First-principles data

We ran r²SCAN with HSE06 band edges on a Va_O center in SrSnP₂O₈ (C2/c) (at (0.05, 0.28, 0.1), Wyckoff 8f, defect E_form minimized over allowed chemical potentials) (remark: further charges may be stable) and found that its E_f(q = +2, E_F = E_VBM) is -4.21 eV, its E_f(q = +1, E_F = E_VBM) is -0.88 eV and its E_f(q = 0, E_F = E_VBM) is 1.56 eV.

When Ge vacancy in Mg2Ge3O8 (C2/m) (site 2a at 0 0 0, in the growth that favours it most) is calculated with r²SCAN with HSE06 band edges, the E_f(q = +3, E_F = E_VBM) is 4.67 eV, the E_f(q = +2, E_F = E_VBM) is 5.27 eV, the E_f(q = 0, E_F = E_VBM) is 6.70 eV, the E_f(q = -3, E_F = E_VBM) is 14.05 eV and the E_f(q = -4, E_F = E_VBM) is 17.92 eV.

We ran r²SCAN+rVV10 with HSE06 band edges on a Sb_S center in YSbS₃ (P2₁/m) (Wyck. 2e, frac. coords 0.46 0.25 0.33, defect's lowest-energy growth limit) and found that its E_f(q = +1, E_F = E_VBM) is 0.47 eV, its E_f(q = 0, E_F = E_VBM) is 1.52 eV and its E_f(q = -1, E_F = E_VBM) is 2.13 eV.

When Cl on O's site in SnHPO4 (P21/c) (site 4e at 0.49 0.08 0.77, in equilibrium with the phases into which the crystal would decompose) is calculated with r²SCAN+rVV10 with HSE06 band edges, the E_f(q = 0, E_F = E_VBM) is 2.62 eV and the E_f(q = -1, E_F = E_VBM) is 4.28 eV.

We ran r²SCAN+rVV10 with HSE06 band edges on F on S's site in Hg3CdS4 (I-42m) (in the growth that favours it most) and found that its E_f(q = +1, E_F = E_VBM) is 0.06 eV, its E_f(q = 0, E_F = E_VBM) is 0.88 eV and its E_f(q = -1, E_F = E_VBM) is 2.32 eV.

We ran r²SCAN with HSE06 band edges on a Va_Sr center in strontium phosphide (Sr₃P₁₄) (P2₁/c) (Wyck. 4e, frac. coords 0.2 0.16 0.39, defect's lowest-energy growth limit) (remark: further charges may be stable) and found that its E_f(q = +2, E_F = E_VBM) is 1.12 eV, its E_f(q = +1, E_F = E_VBM) is 2.10 eV, its E_f(q = 0, E_F = E_VBM) is 2.13 eV and its E_f(q = -2, E_F = E_VBM) is 4.20 eV.

We ran r²SCAN+rVV10 with HSE06 band edges on an Al_In center in silver indium aluminum selenide (Ag₂InAlSe₄) (I4̄) (in the growth environment that most promotes this defect) and found that its E_f(q = 0, E_F = E_VBM) is 0.05 eV.

When an As_O center in tungstia (P2₁/c) (Wyck. 4e, frac. coords 0.25 0.18 0.49, defect's lowest-energy growth limit) is calculated with r²SCAN with HSE06 band edges (remark: further charges may be stable), the E_f(q = +3, E_F = E_VBM) is -5.48 eV.

We ran r²SCAN with HSE06 band edges on Li on Cd's site in CdZn2S3 (Cc) (in the growth that favours it most) and found that its E_f(q = +1, E_F = E_VBM) is 0.99 eV and its E_f(q = -1, E_F = E_VBM) is 1.47 eV.

When a F_O center in rhombohedral barium bismuth oxide (in the growth environment that most promotes this defect) is calculated with r²SCAN with HSE06 band edges (remark: further charges may be stable), the E_f(q = -1, E_F = E_VBM) is 1.87 eV.

We ran r²SCAN+rVV10 with HSE06 band edges on a Li_Ge center in α-germanium(II) sulfide (in the growth environment that most promotes this defect) and found that its E_f(q = +1, E_F = E_VBM) is 1.55 eV, its E_f(q = 0, E_F = E_VBM) is 1.01 eV and its E_f(q = -1, E_F = E_VBM) is 1.06 eV.

We ran r²SCAN+rVV10 with HSE06 band edges on a Va_Ag center in In₂AgAsS₂ (I4̄m2) (in the growth environment that most promotes this defect) and found that its E_f(q = 0, E_F = E_VBM) is 1.31 eV and its E_f(q = -1, E_F = E_VBM) is 1.37 eV.

We ran r²SCAN+rVV10 with HSE06 band edges on a F_Se center in ScCuBaTe₂Se (Cmcm) (in the growth environment that most promotes this defect) (remark: further charges may be stable) and found that its E_f(q = +1, E_F = E_VBM) is 1.21 eV and its E_f(q = 0, E_F = E_VBM) is 2.21 eV.

When Li on Mg's site in MgGa2O4 (P4122) (in the growth that favours it most) is calculated with r²SCAN with HSE06 band edges, the E_f(q = 0, E_F = E_VBM) is 1.78 eV and the E_f(q = -1, E_F = E_VBM) is 3.31 eV.

We ran r²SCAN with HSE06 band edges on a Si_B center in calcite-type indium(III) borate (in the growth environment that most promotes this defect) and found that its E_f(q = 0, E_F = E_VBM) is 3.22 eV and its E_f(q = -1, E_F = E_VBM) is 8.04 eV.

When F on S's site in Ag4HgGe2S7 (Cc) (site 4a at 0.39 0.19 0.61, in the growth that favours it most) is calculated with r²SCAN with HSE06 band edges, the E_f(q = +1, E_F = E_VBM) is -0.40 eV and the E_f(q = -1, E_F = E_VBM) is 2.51 eV.

We ran r²SCAN with HSE06 band edges on an O_N center in SnMg₂GeN₄ (Pmn2₁) (2a site (0, 0.67, 0.64), in equilibrium with the host's decomposition products) and found that its E_f(q = 0, E_F = E_VBM) is 2.16 eV.

When N on Al's site in wurtzite AlN (P63mc) (in the growth that favours it most) is calculated with r²SCAN with HSE06 band edges (remark: further charges may be stable), the E_f(q = -4, E_F = E_VBM) is 25.09 eV.

When a Li_Mg center in orthorhombic magnesium silicon nitride (in the growth environment that most promotes this defect) is calculated with r²SCAN with HSE06 band edges (remark: further charges may be stable), the E_f(q = 0, E_F = E_VBM) is 1.96 eV and the E_f(q = -1, E_F = E_VBM) is 3.01 eV.

When a F_Se center in CuAgGeSe₃ (Cc) (Wyckoff 4a (0.4, 0.25, 0.1), at the chemical potential limit that most favors the defect) is calculated with r²SCAN with HSE06 band edges (remark: further charges may be stable), the E_f(q = +1, E_F = E_VBM) is 0.55 eV and the E_f(q = -1, E_F = E_VBM) is 1.82 eV.

When Cu vacancy in Cu2ZnGeSe2S2 (Pmn21) (in the growth that favours it most) is calculated with r²SCAN with HSE06 band edges, the E_f(q = 0, E_F = E_VBM) is 0.88 eV and the E_f(q = -1, E_F = E_VBM) is 0.94 eV.

When a F_O center in Sr₄O₄Se₃ (Pm) (1b (0.67 0.5 0.33), allowed μ_i giving the lowest defect E_form) is calculated with r²SCAN with HSE06 band edges (remark: further charges may be stable), the E_f(q = +1, E_F = E_VBM) is -0.96 eV.

When a N_O center in triclinic samarium orthoborate (Wyckoff position 2i (0.38, 0.83, 0.8), at the chemical potential limit that most favours the defect) is calculated with r²SCAN with HSE06 band edges, the E_f(q = +1, E_F = E_VBM) is 1.52 eV, the E_f(q = 0, E_F = E_VBM) is 2.50 eV and the E_f(q = -1, E_F = E_VBM) is 4.91 eV.

When a Mg_Er center in ErPrH₂Cl₄ (P6̄m2) (atomic chemical potentials pinned by the products of host decomposition) is calculated with r²SCAN+rVV10 with HSE06 band edges, the E_f(q = +1, E_F = E_VBM) is 1.01 eV and the E_f(q = -1, E_F = E_VBM) is 5.46 eV.

We ran r²SCAN with HSE06 band edges on a Li_Ca center in CaSb₁₀O₁₀S₆ (C2/c) (in the growth environment that most promotes this defect) (remark: further charges may be stable; The perfect crystal gains by a distortion that a defect or a carrier set off in another calculation, so it is probably unstable at 0 K, and these numbers are for the undistorted form) and found that its E_f(q = -1, E_F = E_VBM) is 1.83 eV.

When a Hfᵢ center in hafnium(IV) sulfide (R3̄m) (in the growth environment that most promotes this defect) is calculated with r²SCAN+rVV10 with HSE06 band edges (remark: further charges may be stable), the E_f(q = +4, E_F = E_VBM) is -4.80 eV and the E_f(q = +3, E_F = E_VBM) is -3.74 eV.

When a S_Bi center in bismuth indium sulfide (Bi₄In₂S₉) (P3̄c1) (Wyckoff position 4d (1/3, 2/3, 0.31), most favorable growth conditions for the defect) is calculated with r²SCAN+rVV10 with HSE06 band edges (remark: further charges may be stable), the E_f(q = +1, E_F = E_VBM) is 0.77 eV, the E_f(q = 0, E_F = E_VBM) is 1.28 eV and the E_f(q = -1, E_F = E_VBM) is 1.70 eV.

When a Li_Sr center in paracelsian-type Ga₂SrSi₂O₈ (in the growth environment that most promotes this defect) is calculated with r²SCAN with HSE06 band edges (remark: further charges may be stable), the E_f(q = +1, E_F = E_VBM) is 3.35 eV, the E_f(q = 0, E_F = E_VBM) is 2.63 eV and the E_f(q = -1, E_F = E_VBM) is 4.37 eV.

When an Al_Mg center in strontium magnesium titanium nitride (SrMg₃TiN₄) (I4₁/a) (at (0.02, 0.41, 0.06), Wyckoff 16f, defect E_form minimized over allowed chemical potentials) is calculated with r²SCAN with HSE06 band edges, the E_f(q = +1, E_F = E_VBM) is -2.13 eV, the E_f(q = 0, E_F = E_VBM) is 1.05 eV and the E_f(q = -1, E_F = E_VBM) is 4.55 eV.

When interstitial As in NaW2O5(AsO4) (P212121) (in the growth that favours it most) is calculated with r²SCAN with HSE06 band edges, the E_f(q = +3, E_F = E_VBM) is -7.01 eV.

When F on Cl's site in NbSe2Cl2 (P-1) (site 2i at 0.16 0.99 0.78, in the growth that favours it most) is calculated with r²SCAN+rVV10 with HSE06 band edges (remark: further charges may be stable), the E_f(q = +1, E_F = E_VBM) is 0.39 eV and the E_f(q = 0, E_F = E_VBM) is 0.55 eV.

We ran r²SCAN with HSE06 band edges on a Va_N center in γ-trisilicon tetranitride (Fd3̄m) (in the growth environment that most promotes this defect) and found that its E_f(q = +3, E_F = E_VBM) is -2.73 eV, its E_f(q = +2, E_F = E_VBM) is -1.65 eV, its E_f(q = +1, E_F = E_VBM) is -0.27 eV, its E_f(q = 0, E_F = E_VBM) is 3.66 eV and its E_f(q = -1, E_F = E_VBM) is 8.32 eV.